Calculated properties

Calculations on trigonal NPbScTi (P-3m1, No. 164) with DFT (PBEsol) yield a cell volume of 127.3 Å³ and a number of atoms in the cell of 8.
Calculations on monoclinic Ca3PSb (C2/m, No. 12) with r2SCAN+rVV10 yield a cell volume of 609.2 Å³, a number of atoms in the cell of 20 and a volume per atom of 30.46 Å³.
With SevenNet-l3i5 (machine-learned potential), we obtain for trigonal AuInSe2 (P3m1, No. 156) a cell volume of 118.1 Å³ and a number of formula units Z of 1.
With DFT (r2SCAN), we obtain for monoclinic AuCa2Ir2Ru (C2/m, No. 12) a cell volume of 220.4 Å³, a number of atoms in the cell of 12 and a volume per atom of 18.36 Å³.
With DFT (PBEsol), we obtain for rhombohedral Al5As4B2Sb3 (R3m, No. 160) a cell volume (hexagonal axes, Z = 3) of 949.1 Å³.
Calculations on cubic Bi3In4Sb (P-43m, No. 215) with DFT (r2SCAN) yield a cell volume of 301.8 Å³, a number of atoms in the cell of 8 and a volume per atom of 37.72 Å³.
With DFT (r2SCAN), we obtain for orthorhombic Ge3V12W (Pmmm, No. 47) a cell volume (16 atoms) of 215.5 Å³ and a volume per atom of 13.47 Å³.
Calculations on orthorhombic B2Nb3Si2 (Immm, No. 71) with DFT (r2SCAN) yield a cell volume of 177.4 Å³ and a number of atoms in the cell of 14.
With SevenNet-0 (machine-learned potential), we obtain for monoclinic Ba2O2SnTe2 (P21/m, No. 11) a cell volume of 500.3 Å³ and a number of formula units Z of 2.
Calculations on wurtzite CdTe (P63mc) with PW91 yield a cell volume of 142.9 Å³, a number of atoms in the cell of 4 and a volume per atom of 35.74 Å³.
With DFT (PBE), we obtain for CsCl-type caesium iodide (Pm-3m, No. 221) a cell volume of 101.8 Å³, a number of formula units Z of 1 and a volume per atom of 50.92 Å³.
With PET-OMAD-S (machine-learned potential), we obtain for triclinic Hg4Mg2S3Se3 (P1, No. 1) a cell volume of 311.5 Å³ and a number of formula units Z of 1.